formula, space group, theory, valence spin splitting [meV], valence spin splitting coefficient α [eV Å], conduction spin splitting [meV], conduction spin splitting coefficient α [eV Å]
H₂Rb₂S₄Th, C2/m, r2SCAN with spin–orbit coupling, 0.00, 0.00, 0.00, 0.00